Computed values

Calculations on Cu2NiWO5 (space group P-1) with r2SCAN+U yield a D_calc of 7.06 g/cm3 and a decomposition energy (negative if stable) of 57 meV atom⁻¹.
Calculations on KNaZnO2 (space group C2/c) with r²SCAN yield a K 3p orbital occupancy per atom of 6.0, a mean energy of the filled potassium 3p states measured from the valence band edge of -13.29 eV, a Zn 3d orbital occupancy per atom of 10, a mean energy of the filled zinc 3d states measured from the valence band edge of -4.66 eV, an O 2p orbital occupancy per atom of 5.4 and a mean energy of the filled oxygen 2p states measured from the valence band edge of -1.58 eV.